{"compound": "ordered Bi2Se1.5S1.5(0 1 0) surface", "space_group": "Pmc2_1, #26", "method": "the study of adsorption in HSE06 (starting from r2SCAN+rVV10's structures)", "remark": "at this coverage", "adsorption energy of H by HSE06 [eV]": 0.70}
{"compound": "LiNi3AlO5(1 5 1) surface", "space_group": "C2/m, #12", "method": "the study of adsorption in HSE06 (starting from r2SCAN's structures)", "adsorption energy of H by HSE06 [eV]": 0.85}